Calculated properties

With r²SCAN, with faces that PET-OMat relaxed and DFT didn't, we obtain for Dy4UC4 (C2/m) an E_form (5 nm NP, MLFF-only slab relaxation) of -0.330 eV/atom.